Simulation summary

MnBa2TeSe2 (Pnma, #62) / r²SCAN+rVV10 / C11: 61.2 GPa / C12: 31.0 GPa / C13: 25.2 GPa / C22: 67.6 GPa / C23: 23.8 GPa / C33: 66.2 GPa